First-principles data

According to r²SCAN, BaPt$_{2}$AsSb (P2$_{1}$/m) has a unit cell volume of 227.4 Å³ and a number of formula units Z of 2.
At the LDA level, MnPd$_{2}$Zn (Fm$\bar{3}$m) shows a unit cell volume of 215.9 Å³ and a number of formula units Z of 4.
According to r2SCAN+rVV10, ScAg$_{2}$Ga (Fm$\bar{3}$m) has a unit cell volume of 276.8 Å³, a number of formula units Z of 4 and a volume per atom of 17.30 Å³.
At the HSE06 level, Cs$_{2}$YScSe$_{4}$ (P$\bar{3}$m1) shows a unit cell volume of 246.4 Å³ and a number of formula units Z of 1.
According to r2SCAN+rVV10, Ba2BiTaO6 (Pmm2) has a unit cell volume of 173.1 Å³ and a number of atoms in the cell of 10.
According to PBE+U, SrMnF$_{5}$ (P2$_{1}$2$_{1}$2$_{1}$) has a unit cell volume (28 atoms) of 427.0 Å³.
At the r2SCAN+D3(BJ) level, Bi$_{4}$Zr$_{3}$O$_{12}$ (I4/mmm) shows a unit cell volume of 536.4 Å³ and a number of formula units Z of 2.
At the PET-OMat-S (machine-learned potential) level, Eu$_{3}$TiPt$_{4}$ (P4/mmm) shows a unit cell volume of 169.4 Å³ and a number of formula units Z of 1.
According to PET-OMAD-S (machine-learned potential), Ge$_{3}$Sn (P$\bar{4}$m2) has a unit cell volume of 102.5 Å³ and a number of formula units Z of 1.
According to GGA-PBEsol, TaNbN2 (P3m1) has a unit cell volume of 51.20 Å³ and a number of formula units Z of 1.
According to MACE-MPA-0 (machine-learned potential), Co2Pt7 (P-31m) has a unit cell volume of 133.7 Å³ and a number of formula units Z of 1.
According to r2SCAN+rVV10, Nb$_{5}$Te$_{8}$ (C2/m) has a unit cell volume of 675.0 Å³ and a number of atoms in the cell of 26.